Computed values

According to LDA, NbIrSi (#216) has a lowest optical phonon at the zone centre (negative if imaginary) of 236.7 cm⁻¹.
At the MACE-MPA-0 (machine-learned potential) level, germanium disulfide (GeS2) (#122) ([110] axis strained uniaxially by +2.4%) shows a lowest optical phonon at the zone centre (negative if imaginary) of 83.12 cm⁻¹.
At the PET-OMat-S (machine-learned potential) level, Sc2Ni2GeSi (#187) shows a lowest optical phonon at the zone centre (negative if imaginary) of -100.6 cm⁻¹.
According to PBEsol, Li2CaSi (#216) has a lowest optical phonon at the zone centre (negative if imaginary) of 184.8 cm⁻¹ and a birefringence (extraordinary less ordinary index) of 0.000.
According to PBEsol, NbRuCu (#107) has a lowest optical phonon at the zone centre (negative if imaginary) of 170.1 cm⁻¹, a resistivity from phonons at 300 K (in the basal plane) of 77.16 μΩ cm, a resistivity from phonons at 300 K (along c) of 57.38 μΩ cm, an electron-phonon coupling constant λ of 1.750 and an electrons' mean free path at 300 K of 10.48 nm.
At the SevenNet-0 (machine-learned potential) level, InSnSb (#156) shows a lowest optical phonon at the zone centre (negative if imaginary) of 62.34 cm⁻¹.
At the PBEsol level, delafossite YCuO2 (#166) (+0.8% (0001) biaxial strain) shows a lowest optical phonon at the zone centre (negative if imaginary) of 122.8 cm⁻¹ and a lattice thermal conductivity across the c axis at 300 K of 15.39 W/(m K).
According to AM05, SnGe (P3m1) (+1.5% biaxial strain in the (11-20) plane) has a lowest optical phonon at the zone centre (negative if imaginary) of 35.83 cm⁻¹.